Computed values

formula, symmetry, theory, field gradient Vzz (Cu) [×10²¹ V/m²], field gradient's asymmetry (Cu), quadrupole coupling size (Cu) [MHz], highest NQR line (Cu) [MHz], field gradient Vzz (Ga) [×10²¹ V/m²], field gradient's asymmetry (Ga)
Pt6CuGa2, P42/mnm, DFT (r2SCAN), 2.24, 0.23, 11.9, 6.01, 3.60, 0.41